Q: What does DFT (r2SCAN) give for BeN4P2 [#122]?
A: The conventional cell volume is 238.6 Å³ and the number of formula units Z is 4.

Q: What does optB88-vdW give for CO2 [P42/mnm]?
A: The conventional cell volume is 81.49 Å³ and the number of formula units Z is 2.

Task: estimate the DFT (PBEsol) result for Hf5ZrFeSn2 [Amm2].
Answer: conventional cell volume 363.8 Å³, number of formula units Z 2 and volume per atom 20.21 Å³

Q: What does revPBE give for HfSi [#65]?
A: The conventional cell volume (4 atoms) is 71.78 Å³.

Q: What does r2SCAN+D3(BJ) give for AuS [#194]?
A: The conventional cell volume is 74.09 Å³, the number of atoms in the cell is 4 and the volume per atom is 18.52 Å³.

Q: What does SG4 give for O4SSr [#141]?
A: The conventional cell volume is 337.4 Å³, the number of formula units Z is 4 and the volume per atom is 14.06 Å³.

Q: What does r2SCAN+rVV10 give for Te3ThTl2 [#12]?
A: The conventional cell volume (24 atoms) is 885.1 Å³.

Q: What does DFT (PBEsol) give for FeCoO2 [R-3m]?
A: The conventional cell volume (hexagonal axes, 12 atoms) is 111.1 Å³.

Q: What does DFT (PBEsol) give for La2RhIn4Ge2 [I4/mmm]?
A: The conventional cell volume is 425.1 Å³ and the number of atoms in the cell is 18.

Task: estimate the HSE06+D3 result for PtSSe [Cm].
Answer: conventional cell volume 358.3 Å³ and number of formula units Z 6

Task: estimate the r2SCAN+rVV10 result for BiCo3 [#147].
Answer: conventional cell volume (Z = 12) 809.3 Å³

Task: estimate the MS-B86bl result for Cl3Cs2F2Zn [#38].
Answer: conventional cell volume 495.0 Å³ and number of atoms in the cell 16

Task: estimate the DFT (r2SCAN) result for CaCdSn [#189].
Answer: conventional cell volume 238.3 Å³ and number of atoms in the cell 9

Task: estimate the PBE+D3(BJ) result for ordered ScSbSe0.5Te2.5 [#8].
Answer: conventional cell volume 586.6 Å³ and number of atoms in the cell 20

Q: What does DFT (PBEsol) give for Al2As2In3P3 [#160]?
A: The conventional cell volume (hexagonal axes) is 729.5 Å³ and the number of formula units Z is 3.

Q: What does r2SCAN+rVV10 give for SnV2I6 [P-3m1]?
A: The conventional cell volume is 311.5 Å³ and the number of formula units Z is 1.

Task: estimate the DFT (PBEsol) result for AuGaTe2 [#122].
Answer: conventional cell volume (16 atoms) 471.8 Å³

Task: estimate the DFT (PBEsol) result for β-Sn [#141].
Answer: conventional cell volume 106.7 Å³, number of atoms in the cell 4 and volume per atom 26.68 Å³

Task: estimate the DFT (r2SCAN) result for O4PdTb2 [#64].
Answer: conventional cell volume (28 atoms) 372.4 Å³ and volume per atom 13.30 Å³

Q: What does PBE+U give for F4FeO12V7 [#38]?
A: The conventional cell volume is 531.8 Å³ and the number of formula units Z is 2.

Task: estimate the DFT (r2SCAN) result for PdRhV6 [#200].
Answer: conventional cell volume (8 atoms) 108.0 Å³

Q: What does DFT (r2SCAN) give for Cu2HgSeSiTe3 [#8]?
A: The conventional cell volume is 425.6 Å³, the number of formula units Z is 2 and the volume per atom is 26.60 Å³.

Q: What does rev-vdW-DF2 give for ordered TlGaSe1.75Te0.25 [#156]?
A: The conventional cell volume is 457.7 Å³ and the number of atoms in the cell is 16.

Task: estimate the r2SCAN+rVV10 result for CDy2F2 [#164].
Answer: conventional cell volume (5 atoms) 72.05 Å³

Task: estimate the DFT (r2SCAN) result for InLuO3 [#185].
Answer: conventional cell volume 407.7 Å³ and number of formula units Z 6

Q: What does hybrid DFT (HSE06) give for Se2Zr [#61]?
A: The conventional cell volume is 549.7 Å³ and the number of atoms in the cell is 24.

Task: estimate the TPSSh result for Cs2TiClBr5 [I4mm].
Answer: conventional cell volume (Z = 2) 670.6 Å³ and volume per atom 37.25 Å³

Task: estimate the DFT (PBE) result for BiNYb3 [#221].
Answer: conventional cell volume 114.3 Å³ and number of atoms in the cell 5

Q: What does rigid-ion Morse (force field) give for O3SnSr [#74]?
A: The conventional cell volume is 267.7 Å³ and the number of formula units Z is 4.

Task: estimate the vdW-DF result for SrSnSSe [P4/mmm].
Answer: conventional cell volume (Z = 1) 119.9 Å³

Task: estimate the DFT (PBE) result for AgAl [#187].
Answer: conventional cell volume 33.81 Å³ and number of atoms in the cell 2

Task: estimate the r2SCAN+U+rVV10 result for Ba6Ca2La6AgW6O36 [P-1].
Answer: conventional cell volume 800.3 Å³, number of formula units Z 1 and volume per atom 14.04 Å³